First-principles data

Task: estimate the HSEsol result for K$_2$LiAlP$_2$ (Ibam, no. 72).
Answer: volume per atom 22.4 A^3/atom

Task: estimate the vdW-DF-cx result for SnF (P6/mmm, no. 191).
Answer: crystallographic density D$_x$ 4.86 g/cm³ and Fermi-level density of states 0.023 per eV per atom

Q: What does GLLB-SC give for an atomically thin sheet of GeSnSe$_4$ (+0.8% equibiaxial in-plane strain)?
A: The calculated min. direct gap is 0.910 eV.

Q: What does PET-OMAD-S (machine-learned potential) give for Li$_2$AuIn (F$\bar{4}$3m, no. 216)?
A: The incompressibility is 61 GPa.

Task: estimate the DFT (LDA) result for an atomically thin sheet of ZrSnS$_4$ (P2/m, no. 10) (2-layer-thick film).
Answer: cleaving energy 0.28 J m⁻²

Q: What does hybrid DFT (HSE06) give for Hg2O (C2/c)?
A: The calculated direct band gap is 1.57 eV.

Q: What does DFT-PBEsol give for YPd$_2$Si$_2$ (I4/mmm, no. 139)?
A: The electronic density of states near the Fermi level (within about 0.2 eV) is 0.510 states/eV per atom, the isotropic shear modulus μ (Hill approximation) is 58.45 GPa, the Hill-averaged Young's modulus is 154.5 GPa, the single-crystal elastic constant C11 is 213.0 GPa, the single-crystal elastic constant C12 is 74.81 GPa and the single-crystal elastic constant C13 is 128.6 GPa.

Q: What does r²SCAN+rVV10 give for PbCuSF (P4/nmm)?
A: The volume per atom is 16.8 A^3/atom.